r2SCAN gives AlInV2O8 (C2/m, No. 12) a directionally averaged linear coefficient of thermal expansion (CTE) at 300 K of 5.378 10⁻⁶/K, a Grüneisen parameter at 300 K of 0.657, a Cp(300 K) of 211.4 J/(mol K) and an absolute entropy at 298.15 K of 195.4 J/(mol K).
r²SCAN+rVV10 gives Ag6CdTe4 (I-42m, No. 121) an energy above the convex hull of 44 meV/atom, a cohesive energy of the solid of 2.88 eV per atom, a DOS at the Fermi level of 0.007 per eV per atom, a Sommerfeld parameter γ from the bare DOS at EF of 0.18 mJ/(mol K²), a mass per unit volume of 7.92 g/cm^3 and a formation energy per atom including spin-orbit coupling of -0.111 eV per atom.
r2SCAN predicts that YZr2Cu6 (P6/mmm, No. 191) has an energy above the convex hull of 66 meV/atom, a cohesive energy of the solid of 4.46 eV per atom, a DOS at the Fermi level of 0.66 per eV per atom, a Sommerfeld parameter γ from the bare DOS at EF of 13.95 mJ/(mol K²) and a mass per unit volume of 7.53 g/cm^3.
r2SCAN predicts that LaRhIrGa2 (I-4m2, No. 119) has an energy above the convex hull of 0.0 meV/atom, a cohesive energy of the solid of 5.30 eV per atom, a DOS at the Fermi level of 0.42 per eV per atom, a Sommerfeld parameter γ from the bare DOS at EF of 5.00 mJ/(mol K²), a mass per unit volume of 10.12 g/cm^3 and a formation energy per atom including spin-orbit coupling of -0.858 eV per atom.
PBEsol predicts that GaAlAsSb (Pmm2, No. 25) has a lowest zone-centre optic mode frequency (negative when imaginary) of 62.63 cm-1, a directionally averaged linear coefficient of thermal expansion (CTE) at 300 K of 5.044 10⁻⁶/K, a Grüneisen parameter at 300 K of 0.615, a Cp(300 K) of 92.36 J/(mol K) and an absolute entropy at 298.15 K of 134.16 J/(mol K).
PBEsol+DMFT gives Co3Ge (Pm-3m, No. 221) an electronic specific heat coefficient of 48.56 mJ/(mol K²).
r²SCAN+rVV10 predicts that Na3PoS2 (Ibam) has an energy above the convex hull of 35 meV/atom, a cohesive energy of the solid of 2.97 eV per atom, a DOS at the Fermi level of 0.38 per eV per atom, a Sommerfeld parameter γ from the bare DOS at EF of 5.34 mJ/(mol K²), a mass per unit volume of 3.83 g/cm^3 and a formation energy per atom including spin-orbit coupling of -0.974 eV per atom.
r2SCAN gives Pt9Zn2In (P4/mmm, No. 123) an energy above the convex hull of 6 meV/atom, a cohesive energy of the solid of 5.09 eV per atom, a DOS at the Fermi level of 0.79 per eV per atom, a Sommerfeld parameter γ from the bare DOS at EF of 22.2 mJ/(mol K²), a mass per unit volume of 18.17 g/cm^3 and a formation energy per atom including spin-orbit coupling of -0.350 eV per atom.
PBEsol+DMFT gives Pd2InHf (Cmmm, No. 65) an electronic specific heat coefficient of 5.724 mJ/(mol K²).
r2SCAN gives TaWMo (P3m1, No. 156) an energy above the convex hull of 61 meV/atom, a cohesive energy of the solid of 7.29 eV per atom, a DOS at the Fermi level of 0.43 per eV per atom, a Sommerfeld parameter γ from the bare DOS at EF of 3.03 mJ/(mol K²), a mass per unit volume of 15.56 g/cm^3 and a formation energy per atom including spin-orbit coupling of -0.101 eV per atom.
r²SCAN+rVV10 gives Ra5IrBr5 (C2/m, No. 12) an energy above the convex hull of 100 meV/atom, a cohesive energy of the solid of 3.77 eV per atom, a DOS at the Fermi level of 0.22 per eV per atom, a Sommerfeld parameter γ from the bare DOS at EF of 5.7 mJ/(mol K²) and a mass per unit volume of 5.91 g/cm^3.
r²SCAN+U gives LiCuNpO4 (Imma, No. 74) an energy above the convex hull of 145 meV/atom, a DOS at the Fermi level of 0.04 per eV per atom, a Sommerfeld parameter γ from the bare DOS at EF of 0.63 mJ/(mol K²), a mass per unit volume of 6.91 g/cm^3 and a Fermi-level density of states g(EF) in the presence of SOC of 0.14 per eV per atom.